{"compound": "amorphous Si53B47 oxide", "method": "r2SCAN", "remark": "a learned potential made the glass", "zero-frequency dielectric constant": 3.529}
{"compound": "amorphous Sn69Ga31 oxide", "method": "r2SCAN", "remark": "a learned potential made the glass", "zero-frequency dielectric constant": 14.389}
{"compound": "a-La–Sc–O–N (40.1 at.% La, 2.1 at.% Sc, 46.8 at.% O and 11 at.% N)", "method": "r2SCAN", "remark": "a learned potential made the glass", "zero-frequency dielectric constant": 26.165}
{"compound": "amorphous Hf58Zr42 oxide", "method": "r2SCAN", "remark": "a learned potential made the glass", "zero-frequency dielectric constant": 21.699}
{"compound": "a-Hf–Ti–Zr–O (25.3 at.% Hf, 4.7 at.% Ti, 3.3 at.% Zr and 66.7 at.% O)", "method": "r2SCAN", "remark": "a learned potential made the glass", "zero-frequency dielectric constant": 21.068}
{"compound": "a-Al–Lu–Zr–O–N (34.1 at.% Al, 7.2 at.% Lu, 3.6 at.% Zr, 27.6 at.% O and 27.6 at.% N)", "method": "r2SCAN", "remark": "a learned potential made the glass", "zero-frequency dielectric constant": 12.7}
{"compound": "amorphous Nb53Ta39Ge8 oxide", "method": "r2SCAN", "remark": "a learned potential made the glass", "zero-frequency dielectric constant": 21.011}
{"compound": "amorphous Ge34Se66", "method": "r2SCAN", "remark": "a learned potential made the glass", "zero-frequency dielectric constant": 8.949}
{"compound": "a-GeAsPTe (atomic ratio Ge:As:P:Te = 36:27:7:30)", "method": "r2SCAN", "remark": "a learned potential made the glass", "zero-frequency dielectric constant": 22.550}
{"compound": "a-GeSiTe (atomic ratio Ge:Si:Te = 32:29:39)", "method": "r2SCAN", "remark": "a learned potential made the glass", "zero-frequency dielectric constant": 17.866}
{"compound": "a-Si–Al–B–O (15.5 at.% Si, 14 at.% Al, 7.4 at.% B and 63.1 at.% O)", "method": "r2SCAN", "remark": "a learned potential made the glass", "zero-frequency dielectric constant": 5.072}
{"compound": "amorphous Zr38Ta36Si26 oxide", "method": "r2SCAN", "remark": "a learned potential made the glass", "zero-frequency dielectric constant": 14.129}